Computed values

crystal	symmetry	functional	result
ordered Ge0.75Sn0.25	P-4m2	GFN1-xTB (tight binding)	unit cell volume 104.3 Å³; number of atoms in the cell 4
CGeSi4	Imm2	PBEsol	unit cell volume 199.8 Å³; number of formula units Z 2
cubic perovskite thallium manganese chloride	Pm-3m	rVV10	unit cell volume (Z = 1) 124.7 Å³
K2SrMnBr6	P21/c	r2SCAN+U+rVV10	unit cell volume (20 atoms) 639.0 Å³
RbPt2Ge2	I4/mmm	r2SCAN	unit cell volume (Z = 2) 239.1 Å³
rhombohedral bismuth selenide	-	PBE+D3(BJ)	unit cell volume (hexagonal axes) 422.9 Å³; number of atoms in the cell 15
Ca5Si2O8(SO4)	Pnma	r2SCAN	unit cell volume (80 atoms) 1067 Å³; volume per atom 13.34 Å³
Mg2YSi2	P4/mmm	PET-OMAD-S (machine-learned potential)	unit cell volume (Z = 1) 98.30 Å³
LiMnC	Pbcm	r2SCAN	unit cell volume 128.8 Å³; number of atoms in the cell 12
Mg2InSbN4	Pmn2_1	SevenNet-0 (machine-learned potential)	unit cell volume 231.3 Å³; number of atoms in the cell 16; volume per atom 14.46 Å³
CdZn3S2Se2	Cmm2	Stillinger-Weber (force field)	unit cell volume 361.0 Å³; number of formula units Z 2; volume per atom 22.56 Å³
Hf	Im-3m	r2SCAN	unit cell volume (2 atoms) 44.17 Å³